Simulation summary

Ga2CrMoO6 (C2/c), at 600 K | r2SCAN+U | third-order force as a percentage of the second-order force for classical thermal displacements 21 | percent of heat-carrying phonon scattering due to four-phonon processes 7 | percent of lattice heat conduction due to interband phonon tunneling 4
FeAl2TeO8 (Cmmm), at 600 K | r2SCAN+U | third-order force as a percentage of the second-order force for classical thermal displacements 16 | percent of heat-carrying phonon scattering due to four-phonon processes 6 | percent of lattice heat conduction due to interband phonon tunneling 4
Na5ErMo4O16 (I41/a), at 300 K | DFT-r2SCAN | third-order force as a percentage of the second-order force for classical thermal displacements 15 | percent of heat-carrying phonon scattering due to four-phonon processes 9 | percent of lattice heat conduction due to interband phonon tunneling 31
K2LiTiAs2 (Ibam), at T = 300 K | r2SCAN+rVV10 | third-order force as a percentage of the second-order force for classical thermal displacements 20 | percent of heat-carrying phonon scattering due to four-phonon processes 12 | percent of lattice heat conduction due to interband phonon tunneling 3
CuMn(PO4)2 (P2_1/m), at T = 600 K | r2SCAN+U | third-order force as a percentage of the second-order force for classical thermal displacements 20 | percent of heat-carrying phonon scattering due to four-phonon processes 25 | percent of lattice heat conduction due to interband phonon tunneling 35
Sr3Ge2O7 (I4/mmm), at 300 K | DFT-r2SCAN | third-order force as a percentage of the second-order force for classical thermal displacements 14 | percent of heat-carrying phonon scattering due to four-phonon processes 6 | percent of lattice heat conduction due to interband phonon tunneling 7
PbTa4O11 (R32), at T = 300 K | DFT-r2SCAN | third-order force as a percentage of the second-order force for classical thermal displacements 13 | percent of heat-carrying phonon scattering due to four-phonon processes 20 | percent of lattice heat conduction due to interband phonon tunneling 38
Y4C3 (I-43d), at T = 600 K | DFT-r2SCAN | third-order force as a percentage of the second-order force for classical thermal displacements 20 | percent of heat-carrying phonon scattering due to four-phonon processes 39 | percent of lattice heat conduction due to interband phonon tunneling 37
Cu3Sn (P63/mmc), at 300 K | DFT-r2SCAN | third-order force as a percentage of the second-order force for classical thermal displacements 23 | percent of heat-carrying phonon scattering due to four-phonon processes 14 | percent of lattice heat conduction due to interband phonon tunneling 17
matlockite-type bismuth oxybromide, at T = 600 K | r2SCAN+rVV10 | third-order force as a percentage of the second-order force for classical thermal displacements 22 | percent of heat-carrying phonon scattering due to four-phonon processes 19 | percent of lattice heat conduction due to interband phonon tunneling 10
ErS2 (P2_1/c), at T = 600 K | DFT-r2SCAN | third-order force as a percentage of the second-order force for classical thermal displacements 21 | percent of heat-carrying phonon scattering due to four-phonon processes 10 | percent of lattice heat conduction due to interband phonon tunneling 17
Pr3Si2S8I (C2/c), at T = 300 K | DFT-r2SCAN | third-order force as a percentage of the second-order force for classical thermal displacements 16 | percent of heat-carrying phonon scattering due to four-phonon processes 10 | percent of lattice heat conduction due to interband phonon tunneling 18
RuSiP3O11 (R-3c), at T = 600 K | DFT-r2SCAN | third-order force as a percentage of the second-order force for classical thermal displacements 18 | percent of heat-carrying phonon scattering due to four-phonon processes 20 | percent of lattice heat conduction due to interband phonon tunneling 31
barium metatantalate (P-31m), at T = 600 K | DFT-r2SCAN | third-order force as a percentage of the second-order force for classical thermal displacements 20 | percent of heat-carrying phonon scattering due to four-phonon processes 25 | percent of lattice heat conduction due to interband phonon tunneling 25
GaAlCr2O6 (R3), at T = 300 K | r2SCAN+U | third-order force as a percentage of the second-order force for classical thermal displacements 12 | percent of heat-carrying phonon scattering due to four-phonon processes 3 | percent of lattice heat conduction due to interband phonon tunneling 1
Ag2GaAlO4 (P-3m1), at T = 600 K | DFT-r2SCAN | third-order force as a percentage of the second-order force for classical thermal displacements 23 | percent of heat-carrying phonon scattering due to four-phonon processes 17 | percent of lattice heat conduction due to interband phonon tunneling 4